* Nb4CS5 (C2/m): r²SCAN elastic constant (C44) 64.4 GPa, elastic constant (C55) 48.2 GPa, elastic constant (C66) 58.7 GPa, elastic constant (C15) 8.7 GPa, elastic constant (C25) -11.3 GPa, elastic constant (C35) -18.7 GPa
* LaAcTh2As4 (lanthanum actinium thorium arsenide) (P2/m): r²SCAN+rVV10 mean Bader basin volume (La) 23.6 Å³, mean Bader basin volume (Ac) 26.1 Å³, mean Bader basin volume (Th) 23.8 Å³, mean Bader basin volume (As) 33.3 Å³